Simulation summary

Q: What does PBE give for WMnPAs [P3m1] (remark: not the ground state)?
A: The net moment is 0.47 μB per atom.

Task: estimate the r²SCAN+U result for MoNiNaF₆ [P-31c] (remark: the magnetic order is undecided).
Answer: net moment 0.56 μB per atom